Formula & Space group & Theory & r2SCAN band gap without spin-orbit coupling [eV] \\
\hline
Br2Cs2F2Hg & I4/mmm & r²SCAN & 2.52 \\
rubidium potassium sulfide RbK3S2 & P-4m2 & r²SCAN & 2.60 \\
barium yttrium copper sulfide BaYCuS3 & Cmcm & r²SCAN & 1.41 \\
C10H16BrN2S4Sb & P-1 & r²SCAN & 2.91 \\